crystal & space group & functional & result \\
\hline
HfSi3O8 & No. 10 & PET-MAD-S 1.6+D3(BJ) (machine-learned potential) & volume of the conventional unit cell (Z = 1) 106.1 Å³; volume per atom 8.839 Å³ \\
CaI2 & No. 58 & PET-OMat-S (machine-learned potential) & cell volume 257.2 Å³; number of atoms in the cell 6; volume per atom 42.87 Å³ \\
SnTiBa2O6 & No. 123 & DFT-LDA & unit-cell volume 130.7 Å³; number of formula units Z 1; volume per atom 13.07 Å³ \\
Al2Pt2LaCd & No. 164 & SevenNet-l3i5 (machine-learned potential) & unit-cell volume (6 atoms) 120.8 Å³ \\